Simulation summary

CuNi (space group #221) / SCAN+rVV10 / formation energy 0.1 eV per atom
Br₂Cl₄K₂Tc (space group #12) / DFT-HSE06 / calculated least direct gap 3.14 eV
Cs2NaZrCl6 (space group Fm-3m) / r2SCAN+rVV10 shifted to the HSE06 gap / direct absorption at 589 nm 0.00 per μm / efficiency of an ideal solar cell 0.5 μm thick by direct absorption 6.9 %
Al₂Cr(001) (space group #62), terminated by Al over Cr / DFT-r2SCAN / moment within spheres of topmost atoms (Cr) 3.47 μB
magnesium oxide, B_Mg–Sc_Mg complex / DFT-HSE06 / binding energy (positive if they attract) (B_Mg(+1) + Sc_Mg(+1) → B_Mg–Sc_Mg(+2)) 0.11 eV / binding energy (positive if they attract) (B_Mg(0) + Sc_Mg(+1) → B_Mg–Sc_Mg(+1)) 0.45 eV / binding energy (positive if they attract) (B_Mg(-1) + Sc_Mg(+1) → B_Mg–Sc_Mg(0)) 0.90 eV / binding energy (positive if they attract) (B_Mg(-1) + Sc_Mg(0) → B_Mg–Sc_Mg(-1)) 1.30 eV
F₁₁FeNaZr₂ (space group #12) / DFT-HSE06 / calculated least direct gap 3.80 eV
BaIn₂Se₂Te₂ (space group #66) / HSE06 with spin-orbit coupling / calculated band gap 2.1 eV
AgAl₃Mg₂ (space group #166) / DFT-r2SCAN / states at the Fermi level 0.38 per eV per atom
Ag₃Sb₄V₂ (space group #194), 121Sb Mössbauer spectrum / DFT-r2SCAN / mean isomer shift against InSb -0.36 mm/s
PtScY(101̄0) (space group #189), 18.3 Å film / DFT-HSE06 / calculated band gap 0.0 eV
copper antimony ditelluride (space group #62) / DFT-r2SCAN / hole mass (harmonic mean over directions) 0.743 m_e
Cu2MnI4 (space group P-42m) / r2SCAN+U+rVV10 / electron density of states mass 0.57 m_e / effective density of conduction states at 300 K 1.1e+19 per cm³ / distance to the next conduction band of its spin 0.05 eV / hole mass 1.5 m_e / hole density of states mass 3.0 m_e / effective density of valence states at 300 K 1.3e+20 per cm³
La3AuS6 (space group P-1) / DFT-r2SCAN / lowest optical phonon at the zone centre (negative if imaginary) 30.75 cm⁻¹
In₄NiRhSr₂ (space group #38) / DFT-r2SCAN (remark: metallic, and in good metals electrons carry most of the heat) / bulk over shear modulus 1.83 / longitudinal sound speed 3.65 km/s / transverse sound speed 2.05 km/s / mean sound speed 2.28 km/s / Debye temperature 236 K / minimum lattice thermal conductivity 0.52 W/(m K)
C₁₁H₁₅CuCl₂N₂O₂ (space group #1), at 4 GPa / r2SCAN+D3(BJ) / change in volume -14.41 %
CdHg₄S₅ (space group #119) / PET-OMAD-S (machine-learned potential) / lowest optical phonon at the zone centre (negative if imaginary) 19.30 cm⁻¹